{"formula": "Pd4Ti5P4", "sg": "I4/m", "xc": "r2SCAN meta-GGA", "cell volume V [Å³]": 376.2, "number of atoms in the cell": 26}
{"formula": "B4PN3", "sg": "Imm2", "xc": "r2SCAN+rVV10", "cell volume V [Å³]": 172.6, "number of atoms in the cell": 16}
{"formula": "Pd6AlSb", "sg": "P4/mmm", "xc": "DFT (PBEsol)", "remark": "doubtful: it relaxed to a cell whose proportions differ from the given one's by over 8%", "cell volume V [Å³]": 120.3, "number of atoms in the cell": 8}
{"formula": "Ca3BaGe4O12", "sg": "Pm", "xc": "DFT (PBEsol)", "cell volume V [Å³]": 217.0, "number of formula units Z": 1}
{"formula": "Ca2SrBaO4", "sg": "Cmmm", "xc": "TPSS", "cell volume V [Å³]": 271.0, "number of formula units Z": 2}
{"formula": "K3Po2S", "sg": "P-62m", "xc": "r2SCAN+rVV10", "cell volume V [Å³]": 473.8, "number of atoms in the cell": 12}
{"formula": "Ir3PrB2", "sg": "P6/mmm", "xc": "r2SCAN meta-GGA", "cell volume V [Å³]": 82.74, "number of formula units Z": 1, "volume per atom [Å³]": 13.79}
{"formula": "RhOBr", "sg": "Pmmn", "xc": "r2SCAN+D4", "cell volume V (Z = 2) [Å³]": 107.0, "volume per atom [Å³]": 17.83}
{"formula": "InAlSb2", "sg": "Cm", "xc": "MACE-MPA-0 (machine-learned potential)", "cell volume V [Å³]": 629.9, "number of formula units Z": 6}
{"formula": "RhLaSiN", "sg": "P4/nmm", "xc": "r2SCAN meta-GGA", "cell volume V [Å³]": 131.5, "number of formula units Z": 2, "volume per atom [Å³]": 16.43}
{"formula": "Pb2Pt5Sc", "sg": "I4/mmm", "xc": "PET-OMAD-S (machine-learned potential)", "cell volume V (Z = 2) [Å³]": 315.0, "volume per atom [Å³]": 19.69}
{"formula": "IrW3", "sg": "P6_3/mmc", "xc": "r2SCAN meta-GGA", "cell volume V (Z = 2) [Å³]": 124.0}
{"formula": "bcc Cr", "xc": "DFT-LDA", "cell volume V [Å³]": 21.79, "number of atoms in the cell": 2, "volume per atom [Å³]": 10.89}
{"formula": "Be2OsNi2Pa", "sg": "Cmmm", "xc": "r2SCAN meta-GGA", "cell volume V [Å³]": 152.9, "number of atoms in the cell": 12}
{"formula": "Pt5Ba", "sg": "P6/mmm", "xc": "rSCAN", "cell volume V (Z = 1) [Å³]": 116.6}
{"formula": "rock-salt LaAs", "sg": "Fm-3m", "xc": "RPBE", "cell volume V [Å³]": 243.6, "number of atoms in the cell": 8}
{"formula": "BiAg8Te6", "sg": "R-3", "xc": "r2SCAN+rVV10", "cell volume V (hexagonal axes, 45 atoms) [Å³]": 1152}
{"formula": "Pd5NiGe3", "sg": "Amm2", "xc": "WC", "cell volume V [Å³]": 260.1, "number of formula units Z": 2, "volume per atom [Å³]": 14.45}
{"formula": "rutile MgF2", "sg": "P4_2/mnm", "xc": "DFT (PBEsol)", "cell volume V [Å³]": 65.85, "number of atoms in the cell": 6}
{"formula": "CsCl-type FeV", "xc": "CHGNet 0.3.0 (machine-learned potential)", "cell volume V [Å³]": 24.04, "number of formula units Z": 1, "volume per atom [Å³]": 12.02}
{"formula": "RhLi4F7", "sg": "F-43m", "xc": "r2SCAN meta-GGA", "cell volume V (Z = 4) [Å³]": 576.5}
{"formula": "YLa2SbP", "sg": "Pmc2_1", "xc": "PET-MAD-S 1.6 (machine-learned potential)", "cell volume V [Å³]": 288.3, "number of formula units Z": 2}
{"formula": "Co2CeGeSi", "sg": "I4mm", "xc": "MACE-MPA-0 (machine-learned potential)", "cell volume V (10 atoms) [Å³]": 158.0}
{"formula": "SnNiRuSc", "sg": "F-43m", "xc": "WC", "cell volume V (Z = 4) [Å³]": 248.2}